| compound | space group | case | theory | remark | result |
|---|---|---|---|---|---|
| intermetallic Mg4GaSn5 | P4/mmm | - | HSE06 | - | calculated band gap Eg 0.0 eV |
| AuBF5 | P4/n | - | r2SCAN+D3(BJ) | - | V/N 13 Å3/atom |
| intermetallic NiAl2 | Fm-3m | - | r2SCAN | - | V/N 15 Å3/atom |
| intermetallic ScHfInAl | P4mm | - | r2SCAN | - | occupation n_3d per Sc atom 1.9; occupied Sc 3d band center relative to the Fermi level -1.42 eV; occupation n_5d per Hf atom 3.1; occupied Hf 5d band center relative to the Fermi level -1.89 eV; occupation n_5s per In atom 1.1; occupied In 5s band center relative to the Fermi level -6.14 eV |
| LiEu2 | I4/mmm | - | r2SCAN | - | Li-site Vzz 0.02 ×10²¹ V/m²; Eu-site Vzz 2.30 ×10²¹ V/m²; η of the EFG at Eu 0.00; absolute value of the nuclear quadrupole coupling constant of europium 50.3 MHz; highest Eu NQR frequency 15.1 MHz |
| FrKI2 (francium potassium iodide) | R-3m | - | TM | - | calculated band gap Eg 3.6 eV |
| Nb2GaC (niobium gallium carbide) | R-3m | - | r2SCAN | - | color coordinate L* 76; CIELAB a* 1; CIELAB b* 0.00; chroma C* 1 |
| Cr2MnZnF8 | C2/m | (100) surface, 6.8 Å film | r2SCAN | not the ground state | maximum atom-resolved spin moment 4.299 μ_B |
| Sc5Ni4Ag | P4/mmm | - | r2SCAN | metallic, and in good metals electrons carry most of the heat | bulk-to-shear modulus ratio 2.61; longitudinal sound velocity 5.34 km s⁻¹; shear sound velocity 2.69 km s⁻¹; vm 3.01 km s⁻¹; ΘD 353 K; minimum lattice thermal conductivity κ_min 0.92 W/m-K |
| intermetallic Nb6IrAu | Pm-3 | - | r2SCAN | - | G 91.8 GPa; tensile modulus 241 GPa; Poisson's ratio σ 0.31; theoretical density 11.3 g/cc; bulk modulus of elasticity 214 GPa; universal elastic anisotropy (AU) 0.64 |
| CClF3 | Cmc21 | at 1 GPa | N12 | - | calculated band gap Eg 6.9 eV |
| MgTi23O40 (magnesium titanium oxide) | Cm | - | r2SCAN+U | - | bulk-to-shear modulus ratio 2.60; longitudinal sound velocity 8.36 km s⁻¹; shear sound velocity 4.22 km s⁻¹; vm 4.73 km s⁻¹; ΘD 618 K; minimum lattice thermal conductivity κ_min 1.8 W/m-K |
| intermetallic Ca2TiPt4Ga3 | P-4m2 | - | r2SCAN | - | Drude plasma frequency 2.25 eV; square root of the mean-square Fermi velocity 2.95 ×10⁵ m/s; ρ0 × λ 31.6 ×10⁻¹⁶ Ω m²; ωp,min 1.37 eV; Drude plasma energy (maximum over directions) 2.58 eV; resistivity scaling figure of merit ρλ for the best axis 24.6 ×10⁻¹⁶ Ω m² |
| chalcopyrite ZnGeSb2 | I-42d | - | HSE06 | - | calculated widest band gap in the vicinity of the Fermi level 0.486 eV; calculated energy gap between occupied and unoccupied states 0.486 eV |
| SrV4O8 (strontium vanadium oxide) | C2/m | (0 0 1) surface plane, outermost layer a half-occupied layer of Sr, subsurface 4 O | r2SCAN | - | isotropic surface stress f (tensile positive) 0.0 N/m |
| GaAl4Sb5 | Imm2 | interstitial Sb | r2SCAN+rVV10 with HSE06 band edges | - | E_ZPL (electron capture, initial charge 0) 0.80 eV; reorganization energy for electron capture by the q = 0 defect 0.13 eV; average phonon energy ⟨ħω⟩ for electron trapping at a defect of charge 0 24 meV; lower bound to the Huang-Rhys S factor for electron capture at a centre in charge state 0 5.2; classical electron capture barrier ΔEb (initial charge 0) 0.90 eV; Eem (radiative e⁻ capture, initial charge 0) 0.67 eV |
| K2MnP2S6 | P21/c | - | r2SCAN+rVV10 | - | TN 9.1 K; MFA critical temperature Tc 29 K; Curie-Weiss temperature θCW -31 K; magnon energy bandwidth 3.0 meV; maximum spin wave speed c_max 2.7 km s⁻¹; smallest spin wave velocity 0.33 km s⁻¹ |
| Fe3PdN (iron palladium nitride) | Pm-3m | V_N migration, path: the easiest | r2SCAN on a learned potential's paths | - | migration barrier 2.79 eV |
| Li2Sr2Sn3 | Cmcm | - | r2SCAN | - | ΔEf -0.6 eV/atom |
| AgAsSeO6 | P312 | - | r2SCAN+SOC | The undoped crystal's own electrons and holes change the coefficient by 10 μV/K or more up to 10¹⁸ per cm³ at 600 K and up to 10¹⁹ at 900 K, and the second set's often at heavier doping and lower temperature too. Those values, of which some even have their sign reversed, hang on the gap, and on giving electrons and holes the same relaxation time. r2SCAN usually makes a gap too narrow. HSE06 gives these bands a gap of 1.97 eV | Sa (undoped, 600 K) -420 μV/K; Sa (undoped, 900 K) -290 μV/K; undoped c-axis Seebeck coefficient at 600 K -142 μV/K; undoped c-axis Seebeck coefficient at 900 K -88 μV/K |
| Sr3ZnTc2O9 (strontium zinc technetium oxide) | P-3m1 | - | r2SCAN | - | V/N 12 Å3/atom |
| Lu2FeAl4Ge2 | I4/mmm | - | r2SCAN | - | V/N 18 Å3/atom |
| Cu3CdO4 | Pm-3n | - | r2SCAN+U | - | net magnetization per magnetic atom after relaxation of the spin directions 0.00 μ_B |
| intermetallic Zr5Bi2 | C2/c | - | r2SCAN | - | imaginary part of the interband dielectric function at 0.5 eV 70; imaginary part of the interband dielectric function at 0.75 eV 46; imaginary part of the interband dielectric function at 1 eV 36; imaginary part of the interband dielectric function at 1.25 eV 29; imaginary part of the interband dielectric function at 1.5 eV 26; imaginary part of the interband dielectric function at 2 eV 22 |